{"formula": "BaNiN3 (barium nickel nitride)", "sg": "C2/m", "xc": "r²SCAN", "C_V at 50 K [J/(mol K)]": 31.0, "C_V at 100 K [J/(mol K)]": 55.5, "C_V at 200 K [J/(mol K)]": 82.5, "C_V at 298 K [J/(mol K)]": 96.5, "C_V at 600 K [J/(mol K)]": 112.0, "C_V at 1000 K [J/(mol K)]": 118.5}
{"formula": "Cs2Cu2TiSe4 (cesium copper titanium selenide)", "sg": "P4_2/mcm", "xc": "r2SCAN+rVV10", "C_V at 50 K [J/(mol K)]": 99.9, "C_V at 100 K [J/(mol K)]": 163.8, "C_V at 200 K [J/(mol K)]": 202.5, "C_V at 298 K [J/(mol K)]": 214.2, "C_V at 600 K [J/(mol K)]": 221.4, "C_V at 1000 K [J/(mol K)]": 223.2}
{"formula": "C10H12CdN4O4", "sg": "P-1", "xc": "r2SCAN+rVV10", "C_V at 50 K [J/(mol K)]": 78, "C_V at 100 K [J/(mol K)]": 152, "C_V at 200 K [J/(mol K)]": 236, "C_V at 298 K [J/(mol K)]": 307, "C_V at 600 K [J/(mol K)]": 490, "C_V at 1000 K [J/(mol K)]": 611}
{"formula": "Al2La6GeS14", "sg": "P3", "xc": "r²SCAN", "C_V at 50 K [J/(mol K)]": 138, "C_V at 100 K [J/(mol K)]": 315, "C_V at 200 K [J/(mol K)]": 472, "C_V at 298 K [J/(mol K)]": 522, "C_V at 600 K [J/(mol K)]": 559, "C_V at 1000 K [J/(mol K)]": 568}
{"formula": "α-manganese dioxide (MnO2)", "expt.": "MnO2 (phase not stated): heat capacity 54.1 J/(mol K) (298 K)", "xc": "r2SCAN+U", "C_V at 50 K [J/(mol K)]": 2.7, "C_V at 100 K [J/(mol K)]": 12.3, "C_V at 200 K [J/(mol K)]": 35.4, "C_V at 298 K [J/(mol K)]": 50.7, "C_V at 600 K [J/(mol K)]": 67.2, "C_V at 1000 K [J/(mol K)]": 72.0}
{"formula": "HfCuSn intermetallic", "sg": "P6_3mc", "xc": "r²SCAN", "C_V at 50 K [J/(mol K)]": 29.4, "C_V at 100 K [J/(mol K)]": 55.5, "C_V at 200 K [J/(mol K)]": 69.0, "C_V at 298 K [J/(mol K)]": 72.0, "C_V at 600 K [J/(mol K)]": 74.1, "C_V at 1000 K [J/(mol K)]": 74.7}
{"formula": "CdCu2SiSeS3", "sg": "Cm", "xc": "r²SCAN", "C_V at 50 K [J/(mol K)]": 57.6, "C_V at 100 K [J/(mol K)]": 109.6, "C_V at 200 K [J/(mol K)]": 160.8, "C_V at 298 K [J/(mol K)]": 179.2, "C_V at 600 K [J/(mol K)]": 193.6, "C_V at 1000 K [J/(mol K)]": 197.6}
{"formula": "Rb3Fe2S4", "sg": "Pnma", "xc": "r2SCAN+rVV10", "C_V at 50 K [J/(mol K)]": 84.6, "C_V at 100 K [J/(mol K)]": 145.8, "C_V at 200 K [J/(mol K)]": 194.4, "C_V at 298 K [J/(mol K)]": 209.7, "C_V at 600 K [J/(mol K)]": 220.5, "C_V at 1000 K [J/(mol K)]": 223.2}
{"formula": "magnesium thiogallate (MgGa2S4)", "sg": "R-3m", "xc": "r2SCAN+rVV10", "C_V at 50 K [J/(mol K)]": 32.2, "C_V at 100 K [J/(mol K)]": 80.5, "C_V at 200 K [J/(mol K)]": 135.1, "C_V at 298 K [J/(mol K)]": 154.0, "C_V at 600 K [J/(mol K)]": 169.4, "C_V at 1000 K [J/(mol K)]": 172.9}
{"formula": "YFeO4 (yttrium iron oxide)", "sg": "I4_1/amd", "xc": "r2SCAN+U", "C_V at 50 K [J/(mol K)]": 18.6, "C_V at 100 K [J/(mol K)]": 53.4, "C_V at 200 K [J/(mol K)]": 94.2, "C_V at 298 K [J/(mol K)]": 115.2, "C_V at 600 K [J/(mol K)]": 138.6, "C_V at 1000 K [J/(mol K)]": 145.2}
{"formula": "TaMnLaSrO6", "sg": "Pc", "xc": "r2SCAN+U", "C_V at 50 K [J/(mol K)]": 41, "C_V at 100 K [J/(mol K)]": 99, "C_V at 200 K [J/(mol K)]": 170, "C_V at 298 K [J/(mol K)]": 204, "C_V at 600 K [J/(mol K)]": 236, "C_V at 1000 K [J/(mol K)]": 244}
{"formula": "SrLa2Ta2N6 (strontium lanthanum tantalum nitride)", "sg": "I4/mmm", "xc": "r²SCAN", "C_V at 50 K [J/(mol K)]": 53, "C_V at 100 K [J/(mol K)]": 117, "C_V at 200 K [J/(mol K)]": 187, "C_V at 298 K [J/(mol K)]": 221, "C_V at 600 K [J/(mol K)]": 257, "C_V at 1000 K [J/(mol K)]": 267}
{"formula": "TlAgV2O6 (thallium silver vanadium oxide)", "sg": "C2/c", "xc": "r²SCAN", "C_V at 50 K [J/(mol K)]": 68, "C_V at 100 K [J/(mol K)]": 115, "C_V at 200 K [J/(mol K)]": 166, "C_V at 298 K [J/(mol K)]": 194, "C_V at 600 K [J/(mol K)]": 229, "C_V at 1000 K [J/(mol K)]": 241}
{"formula": "Gd2SnI2", "sg": "P-3m1", "xc": "r2SCAN+rVV10", "C_V at 50 K [J/(mol K)]": 72.0, "C_V at 100 K [J/(mol K)]": 106.5, "C_V at 200 K [J/(mol K)]": 119.5, "C_V at 298 K [J/(mol K)]": 122.5, "C_V at 600 K [J/(mol K)]": 124.0, "C_V at 1000 K [J/(mol K)]": 124.5}
{"formula": "SnNb2O6", "sg": "R3m", "xc": "r²SCAN", "C_V at 50 K [J/(mol K)]": 33.3, "C_V at 100 K [J/(mol K)]": 79.2, "C_V at 200 K [J/(mol K)]": 143.1, "C_V at 298 K [J/(mol K)]": 174.6, "C_V at 600 K [J/(mol K)]": 208.8, "C_V at 1000 K [J/(mol K)]": 218.7}
{"formula": "europium hydroxide (Eu(OH)3)", "sg": "P6_3/m", "xc": "r²SCAN", "remark": "Force constants that were fitted to randomly displaced supercells do give a clearly imaginary mode, which these waves may have missed", "C_V at 50 K [J/(mol K)]": 16.1, "C_V at 100 K [J/(mol K)]": 45.5, "C_V at 200 K [J/(mol K)]": 89.6, "C_V at 298 K [J/(mol K)]": 112.7, "C_V at 600 K [J/(mol K)]": 137.9, "C_V at 1000 K [J/(mol K)]": 148.4}
{"formula": "LaRh3B2", "sg": "P6/mmm", "xc": "r²SCAN", "C_V at 50 K [J/(mol K)]": 37.2, "C_V at 100 K [J/(mol K)]": 76.8, "C_V at 200 K [J/(mol K)]": 115.2, "C_V at 298 K [J/(mol K)]": 130.8, "C_V at 600 K [J/(mol K)]": 144.6, "C_V at 1000 K [J/(mol K)]": 147.6}
{"formula": "ZrCoSbO6", "sg": "P4_2nm", "xc": "r2SCAN+U", "C_V at 50 K [J/(mol K)]": 18.9, "C_V at 100 K [J/(mol K)]": 63.0, "C_V at 200 K [J/(mol K)]": 131.4, "C_V at 298 K [J/(mol K)]": 169.2, "C_V at 600 K [J/(mol K)]": 207.0, "C_V at 1000 K [J/(mol K)]": 217.8}
{"formula": "BiNbO4", "sg": "P-1", "expt.": "BiNbO4 (phase not stated): heat capacity 121.3 J/(mol K) (298.15 K)", "xc": "r²SCAN", "C_V at 50 K [J/(mol K)]": 25.2, "C_V at 100 K [J/(mol K)]": 56.4, "C_V at 200 K [J/(mol K)]": 97.8, "C_V at 298 K [J/(mol K)]": 118.8, "C_V at 600 K [J/(mol K)]": 139.8, "C_V at 1000 K [J/(mol K)]": 145.8}
{"formula": "Al2Se3", "sg": "Cc", "expt.": "heat capacity 118 J/(mol K) (monoclinic, 298.15 K)", "xc": "r2SCAN+rVV10", "C_V at 50 K [J/(mol K)]": 35.5, "C_V at 100 K [J/(mol K)]": 67.0, "C_V at 200 K [J/(mol K)]": 99.5, "C_V at 298 K [J/(mol K)]": 111.5, "C_V at 600 K [J/(mol K)]": 121.0, "C_V at 1000 K [J/(mol K)]": 123.5}
{"formula": "SrPdGa3 intermetallic", "sg": "Cmcm", "xc": "r²SCAN", "C_V at 50 K [J/(mol K)]": 47.5, "C_V at 100 K [J/(mol K)]": 92.0, "C_V at 200 K [J/(mol K)]": 115.0, "C_V at 298 K [J/(mol K)]": 120.0, "C_V at 600 K [J/(mol K)]": 123.5, "C_V at 1000 K [J/(mol K)]": 124.5}
{"formula": "HgCu2SiSe2S2", "sg": "Fmm2", "xc": "r²SCAN", "C_V at 50 K [J/(mol K)]": 67.2, "C_V at 100 K [J/(mol K)]": 120.0, "C_V at 200 K [J/(mol K)]": 166.4, "C_V at 298 K [J/(mol K)]": 182.4, "C_V at 600 K [J/(mol K)]": 195.2, "C_V at 1000 K [J/(mol K)]": 197.6}
{"formula": "Cs4Pa3O10 (cesium protactinium oxide)", "sg": "I4/mmm", "xc": "r²SCAN", "C_V at 50 K [J/(mol K)]": 110, "C_V at 100 K [J/(mol K)]": 226, "C_V at 200 K [J/(mol K)]": 338, "C_V at 298 K [J/(mol K)]": 377, "C_V at 600 K [J/(mol K)]": 411, "C_V at 1000 K [J/(mol K)]": 420}
{"formula": "CsBe4(BO3)3", "sg": "Pnma", "xc": "r²SCAN", "C_V at 50 K [J/(mol K)]": 31, "C_V at 100 K [J/(mol K)]": 75, "C_V at 200 K [J/(mol K)]": 160, "C_V at 298 K [J/(mol K)]": 230, "C_V at 600 K [J/(mol K)]": 342, "C_V at 1000 K [J/(mol K)]": 389}